{"compound": "Pb3RuFe2O9", "space_group": "P4/mmm", "method": "rMS-RPBEl", "remark": "doubtful", "enthalpy of formation [eV atom⁻¹]": -0.9}
{"compound": "hexagonal Cs2W3O9(TeO3)", "space_group": "P63", "method": "r²SCAN", "enthalpy of formation [eV atom⁻¹]": -2.2}
{"compound": "monoclinic AgAuP2O4", "space_group": "Pm", "system": "superlattice, 2/2 stacking", "method": "LDA", "remark": "doubtful: it relaxed to a cell whose proportions differ from the given one's by over 8%", "enthalpy of formation [eV atom⁻¹]": -1.3}
{"compound": "AlS", "space_group": "C2/m", "method": "PBEsol+D3(BJ)", "remark": "doubtful: it includes the strain energy of another functional's geometry", "enthalpy of formation [eV atom⁻¹]": -0.9}
{"compound": "monoclinic FrFe2Cl7", "space_group": "Cm", "method": "r2SCAN+U", "enthalpy of formation [eV atom⁻¹]": -1.3}
{"compound": "hexagonal ordered Zr0.25Ti0.75", "space_group": "P63/mmc", "method": "r²SCAN", "enthalpy of formation [eV atom⁻¹]": 0.0}
{"compound": "orthorhombic KH2AsO4", "expt.": "KH2AsO4 (I-42d): formation enthalpy = -1180.7 kJ/mol (298 K)", "method": "r2SCAN+rVV10", "enthalpy of formation [eV atom⁻¹]": -1.5}
{"compound": "rhombohedral Sc4MgPdCu2", "space_group": "R-3m", "method": "r²SCAN", "enthalpy of formation [eV atom⁻¹]": -0.3}
{"compound": "Sr2PdHg", "space_group": "Fm-3m", "method": "r2SCAN+rVV10", "enthalpy of formation [eV atom⁻¹]": -0.5}
{"compound": "SrMg22Zn6", "space_group": "Fm-3m", "method": "r²SCAN", "enthalpy of formation [eV atom⁻¹]": 0.0}
{"compound": "orthorhombic ordered Ta0.5Nb0.5N", "space_group": "Imm2", "method": "GGA-PBEsol", "enthalpy of formation [eV atom⁻¹]": -1.4}
{"compound": "orthorhombic Hf3PdPt2Zn2Al", "space_group": "Amm2", "method": "r²SCAN", "enthalpy of formation [eV atom⁻¹]": -0.9}
{"compound": "tetragonal MnNi3Co", "space_group": "I4mm", "method": "HSE", "remark": "doubtful: it includes the strain energy of another functional's geometry", "enthalpy of formation [eV atom⁻¹]": -0.1}
{"compound": "Mn2Ge", "space_group": "P63/mmc", "system": "spins ferromagnetic", "method": "optB88-vdW", "enthalpy of formation [eV atom⁻¹]": 0.0}
{"compound": "cubic V2CrMn", "space_group": "Fm-3m", "method": "GGA-PBEsol", "enthalpy of formation [eV atom⁻¹]": -0.2}
{"compound": "orthorhombic Ti4Mo3Cu", "space_group": "Pmmm", "method": "r²SCAN", "enthalpy of formation [eV atom⁻¹]": -0.1}
{"compound": "monoclinic Ta3NbRu5Co", "space_group": "Cm", "method": "GAM", "remark": "doubtful: it includes the strain energy of another functional's geometry", "enthalpy of formation [eV atom⁻¹]": -0.2}
{"compound": "monoclinic Sr2Pd3Ga2", "space_group": "C2/m", "method": "r²SCAN", "enthalpy of formation [eV atom⁻¹]": -0.7}
{"compound": "Li3O", "space_group": "P-3m1", "method": "r²SCAN", "enthalpy of formation [eV atom⁻¹]": -1.5}
{"compound": "orthorhombic K2PrBr5", "space_group": "Pnma", "method": "r2SCAN+rVV10", "enthalpy of formation [eV atom⁻¹]": -2.1}
{"compound": "hexagonal Ni2Pt2As5", "space_group": "P-6m2", "method": "r²SCAN", "enthalpy of formation [eV atom⁻¹]": -0.3}
{"compound": "K5AgP2", "space_group": "P63/mmc", "method": "r2SCAN+rVV10", "enthalpy of formation [eV atom⁻¹]": -0.4}
{"compound": "rhombohedral BaCa2Au9", "space_group": "R-3m", "method": "r²SCAN", "enthalpy of formation [eV atom⁻¹]": -0.6}
{"compound": "triclinic CaMoO3(SeO3)", "space_group": "P-1", "method": "r²SCAN", "enthalpy of formation [eV atom⁻¹]": -2.1}
{"compound": "trigonal Ba(SH)2", "space_group": "P-3m1", "method": "r2SCAN+rVV10", "enthalpy of formation [eV atom⁻¹]": -1.1}
{"compound": "orthorhombic Rb2K3AuO2Te", "space_group": "Pmm2", "method": "LDA", "remark": "doubtful: it includes the strain energy of another functional's geometry", "enthalpy of formation [eV atom⁻¹]": -1.1}
{"compound": "rhombohedral Sr2CaRh3O8", "space_group": "R3m", "method": "r²SCAN", "enthalpy of formation [eV atom⁻¹]": -1.8}
{"compound": "orthorhombic C3H4N6O4", "space_group": "Pna21", "method": "r2SCAN+rVV10", "enthalpy of formation [eV atom⁻¹]": -0.1}
{"compound": "Mo2Ga2C", "space_group": "P63/mmc", "method": "BEEF-vdW", "enthalpy of formation [eV atom⁻¹]": -0.2}
{"compound": "tetragonal CeVO4", "space_group": "I41/amd", "method": "BLYP", "enthalpy of formation [eV atom⁻¹]": -3.2}
{"compound": "orthorhombic RuNiCu5Al", "space_group": "Pmm2", "method": "SevenNet-l3i5 (machine-learned potential)", "enthalpy of formation [eV atom⁻¹]": 0.0}
{"compound": "tetragonal SrAu2Sn2", "space_group": "I4/mmm", "method": "WC", "enthalpy of formation [eV atom⁻¹]": -0.6}